Simulation summary

tetragonal Cu$_{15}$Mg$_{8}$Ge$_{8}$TaTe$_{32}$ (I$\bar{4}$) by r2SCAN+rVV10 => unit-cell volume (Z = 2) 3640 Å³
trigonal BaOsPtO$_{6}$ (P$\bar{3}$1c) by GGA-PBEsol => unit cell volume (Z = 2) 271.3 Å³
face-centered cubic Zr by GGA-PBEsol => cell volume V (4 atoms) 89.01 Å³, volume per atom 22.25 Å³
TiFePt2 (P4/mmm) by r²SCAN => volume of the conventional unit cell (Z = 1) 57.44 Å³
NbCu (P63/mmc) by PET-OMat-S (machine-learned potential) => cell volume V 66.76 Å³, number of formula units Z 2
cubic Ba$_{2}$MgMoO$_{6}$ (Fm$\bar{3}$m) by r2SCAN+rVV10 => unit-cell volume (40 atoms) 525.2 Å³
orthorhombic CsPO$_{3}$ (Pca2$_{1}$) by r2SCAN+rVV10 => cell volume 383.0 Å³, number of atoms in the cell 20
tetragonal Ba$_{2}$NbSnO$_{6}$ (P4/mmm) by SevenNet-0 (machine-learned potential) => unit cell volume (Z = 1) 147.9 Å³
tetragonal RbTl$_{2}$ZnBr$_{5}$ (I4/mcm) by r2SCAN+rVV10 => unit cell volume 1135 Å³, number of formula units Z 4
Ru₃CdSiGe (I4/mmm, No. 139) by BEEF-vdW => unit cell volume (Z = 4) 352.3 Å³
hexagonal CoTe (P6$_{3}$/mmc) by r²SCAN => conventional cell volume (4 atoms) 74.60 Å³
V4GaS8 (F-43m) by GGA-PBEsol => volume of the conventional unit cell 869.7 Å³, number of atoms in the cell 52